{"formula": "infinite-layer SrCuO2", "sg": "P4/mmm", "xc": "LDA", "cell volume [Å³]": 50.25, "number of atoms in the cell": 4}
{"formula": "HoRuAsO", "sg": "P4/nmm, tetragonal", "xc": "r2SCAN", "volume of the conventional unit cell (Z = 2) [Å³]": 128.7, "volume per atom [Å³]": 16.09}
{"formula": "Sc₄CoGe₈", "sg": "Pmm2, orthorhombic", "xc": "PBEsol", "volume of the unit cell (13 atoms) [Å³]": 223.9}
{"formula": "CaPtRhO₆", "sg": "P-31c, trigonal", "xc": "r2SCAN", "cell volume V (18 atoms) [Å³]": 229.9}
{"formula": "Zr₂Ni₂GeSb", "sg": "I-42d, tetragonal", "xc": "r2SCAN", "unit-cell volume (24 atoms) [Å³]": 429.7}
{"formula": "Th₂Au", "sg": "I4/mcm, tetragonal", "xc": "PBE", "cell volume V (12 atoms) [Å³]": 337.1}
{"formula": "stannite Cu2HgGeS4", "sg": "I-42m", "xc": "r²SCAN+D3(BJ)+SOC", "unit cell volume [Å³]": 312.0, "number of formula units Z": 2}
{"formula": "K₂Pd₆Sb", "sg": "C2/m, monoclinic", "xc": "r2SCAN", "unit cell volume (Z = 2) [Å³]": 360.9}
{"formula": "TaWMoRu", "sg": "F-43m, cubic", "xc": "AM05", "unit cell volume (Z = 4) [Å³]": 246.6, "volume per atom [Å³]": 15.41}
{"formula": "Ti3Al7", "sg": "P-4m2", "xc": "r2SCAN", "unit cell volume [Å³]": 312.8, "number of formula units Z": 2}
{"formula": "BaZrPt", "sg": "P4/nmm", "xc": "mBEEF", "unit cell volume (6 atoms) [Å³]": 171.1}
{"formula": "ZrCo₃B₂", "sg": "P6/mmm, hexagonal", "xc": "SevenNet-l3i5 (machine-learned potential)", "unit cell volume [Å³]": 62.38, "number of atoms in the cell": 6}
{"formula": "CaGd₂Te₄", "sg": "I-42d, tetragonal", "xc": "r2SCAN", "conventional cell volume [Å³]": 852.9, "number of atoms in the cell": 28}
{"formula": "MnAgZnIn", "sg": "P4mm", "xc": "PBEsol", "remark": "doubtful: it relaxed to a cell whose proportions differ from the given one's by over 8%", "conventional cell volume (4 atoms) [Å³]": 63.48}
{"formula": "SnGe₅Si₂", "sg": "R3m, rhombohedral", "xc": "GFN1-xTB (tight binding)", "unit cell volume (hexagonal axes) [Å³]": 591.0, "number of formula units Z": 3}
{"formula": "PbTi₂GeO₆", "sg": "P4mm, tetragonal", "xc": "LDA", "unit cell volume [Å³]": 122.3, "number of formula units Z": 1, "volume per atom [Å³]": 12.23}
{"formula": "OsNbO₄", "sg": "P-42₁m, tetragonal", "xc": "r2SCAN", "unit cell volume (12 atoms) [Å³]": 134.4}
{"formula": "TaZr3C2Ge2", "sg": "Cmm2", "xc": "SevenNet-0 (machine-learned potential)", "cell volume V (16 atoms) [Å³]": 323.5, "volume per atom [Å³]": 20.22}
{"formula": "Ba₃TeO₆", "sg": "I4₁/a, tetragonal", "xc": "r²SCAN+rVV10", "volume of the conventional unit cell [Å³]": 2605, "number of formula units Z": 16}
{"formula": "rutile-type MnF₂", "xc": "PBE", "volume of the conventional unit cell [Å³]": 81.01, "number of atoms in the cell": 6}
{"formula": "ZrNiAl", "sg": "P-62m", "xc": "PET-MAD-S 1.6 (machine-learned potential)", "unit cell volume (9 atoms) [Å³]": 143.2}
{"formula": "Na₂SO₄", "sg": "C2, monoclinic", "xc": "HSE06", "volume of the unit cell (Z = 2) [Å³]": 195.7}
{"formula": "MgCd₂ZnS₄", "sg": "Cm, monoclinic", "xc": "PBEsol", "cell volume [Å³]": 365.1, "number of formula units Z": 2, "volume per atom [Å³]": 22.82}
{"formula": "Ni9In2Sb", "sg": "P-3m1", "xc": "BEEF-vdW", "unit cell volume [Å³]": 158.8, "number of atoms in the cell": 12, "volume per atom [Å³]": 13.24}